DFT results

lithium tetrafluoroaluminate [C2/c, no. 15] was studied in r²SCAN, where its electron mass (at 19° from a) equals 0.66 m_e, its electron mass (along b) equals 0.67 m_e and its electron mass (at 19° from the normal to the ab plane) equals 0.68 m_e.
CuPtSb [F-43m, no. 216] was studied in GGA-PBEsol, where its lowest optical phonon at the zone centre (negative if imaginary) equals 137.7 cm⁻¹.
BiNbF10 [P-1, no. 2] was studied in r2SCAN+rVV10, where its mean Bader basin volume (Bi) equals 11.7 Å³, its mean Bader basin volume (Nb) equals 8.8 Å³ and its mean Bader basin volume (F) equals 14.7 Å³.
Within r²SCAN, P substituting for Si (P_Si) in zirconium silicate [I4_1/amd, no. 141] (remark: some electrons of P_Si(-3) may be the host's own) is found to have a transition level above valence band (-1/-3) of 5.37 eV.
Rh3IrCu [P-1, no. 2] was studied in r²SCAN, where its reflectance (450 nm) equals 74 %, its reflectance (550 nm) equals 79 %, its reflectance (633 nm) equals 80 % and its reflectance (650 nm) equals 80 %.
Within r²SCAN, a (001)-oriented Zr2Ni6Cu surface [C2/m, no. 12] (spin polarization neglected) is found to have a surface energy of 2.22 J/m2.
Within r²SCAN, BaGaSi [P-6m2, no. 187] is found to have a wavelength (dip in reflectance) of 700 nm and a reflectance (dip in reflectance) of 33 %.
Within r2SCAN+rVV10, Ba2Ag2AsP [P-6m2, no. 187] (600 K) is found to have a lattice thermal conductivity (a) of 1.5 W/(m K), a lattice thermal conductivity (b) of 1.5 W/(m K) and a lattice thermal conductivity (c) of 1.3 W/(m K).
Cl substituting for O (Cl_O) in cristobalite-type boron arsenate was studied in r2SCAN with HSE06 band edges, where its zero phonon line (hole capture at charge -1) equals 4.03 eV, its relaxation energy (hole capture at charge -1) equals 1.07 eV, its mean phonon energy (hole capture at charge -1) equals 78 meV, its classical barrier to nonradiative capture (hole capture at charge -1) equals 2.03 eV, its emission peak if radiative (hole capture at charge -1) equals 2.95 eV and its emission width at 300 K (hole capture at charge -1) equals 0.72 eV.
Within r²SCAN, Y5Cu [C2/m, no. 12] is found to have a largest spin moment within a sphere of 0.15 μB.
Within r2SCAN + spin-orbit coupling, KBeVTe3 [P21/m] is found to have an orbital moments (spins along b, V) of -0.015 μB.
Within HSE06, Ba2BiSbSe5 [Cmc21] is found to have a computed least direct gap of 0.82 eV and a computed band gap with spin-orbit coupling of 0.00 eV.
Within HSE06, marcasite iron disulfide [Pnnm, no. 58] is found to have a computed least direct gap of 2.92 eV.
Within r2SCAN+rVV10, the C40-type TaSi2(10−11)–Au(111) interface is found to have a work of separation of 2.81 J/m², a work of adhesion (at most twice the metal's surface energy) of 2.45 J/m², a contact angle of 0 degrees and a spacing of 1.65 Å.
Within PET-OMAD-S (machine-learned potential), Nb2Co [I4/mcm, no. 140] (biaxially strained by +1.5% in the (110) plane) is found to have an energy relative to the unstrained cell of 3.117 meV/atom and a mean in-plane stress, positive in tension of 2.191 GPa.
Electron carriers in Cs2SnSe3 [C2/m, no. 12] was studied in HSE06 + spin-orbit coupling, where its highest power factor over relaxation time (300 K) equals 5.5 ×10¹⁰ W/(m K² s), its highest power factor over relaxation time (600 K) equals 13 ×10¹⁰ W/(m K² s) and its highest power factor over relaxation time (900 K) equals 18 ×10¹⁰ W/(m K² s).
Within HSE06, Zn on Cu's site in Cu2ZnSiSe4 [Pmn21] is found to have a transition level above valence band (+1/0) of 1.73 eV and a transition level below conduction band (+1/0) of 0.02 eV.
Within PET-MAD-S 1.6 (machine-learned potential), BaPdP2 [Cmcm, no. 63] is found to have a lowest optical phonon at the zone centre (negative if imaginary) of -215.6 cm⁻¹.
FeCo4Ni8 [C2/m, no. 12] was studied in r²SCAN, where its elastic constant (C46) equals 5.0 GPa.
Cd4ZnSe5 [I-4] (temperature: 300) was studied in Boltzmann equation in r2SCAN, where its mean lattice thermal conductivity at 300 K by the Boltzmann equation in r2SCAN equals 5.35 W/(m K), its lattice thermal conductivity in its worst direction at 300 K by the Boltzmann equation in r2SCAN equals 4.63 W/(m K), its ratio of the best direction's lattice thermal conductivity to the worst's at 300 K by the Boltzmann equation in r2SCAN equals 1.24, its mean width of the phonons, as a share of their frequency, at 300 K by the Boltzmann equation in r2SCAN equals 2.40 % and its share of the lattice thermal conductivity that is tunnelling between modes at 300 K by the Boltzmann equation in r2SCAN equals 2.45 %.
HoMnGe [Pnma, no. 62] was studied in r²SCAN, where its largest spin moment within a sphere without 4f moments equals 3.76 μB and its best other order less best altermagnet equals -20 meV per magnetic atom.
Within GGA-PBEsol, chalcopyrite zinc silicon nitride is found to have a hole mass (harmonic mean over directions) of 1.180 m_e, a shear modulus (Hill average) of 120.2 GPa, a Young's modulus (Hill average) of 303.3 GPa, an elastic constant C11 of 315.4 GPa and an elastic constant C12 of 150.3 GPa.
HfTa2P [I-4, no. 82] was studied in r²SCAN, where its net magnetic moment equals 0.00 μB/atom.
SrB4S7 [Pmn2_1, no. 31] was studied in r²SCAN, where its gap slope with pressure equals -56.0 meV/GPa, its computed gap slope with log volume equals 3.95 eV, its computed least direct gap slope with log volume equals 3.17 eV and its hydrostatic bulk modulus equals 70.5 GPa.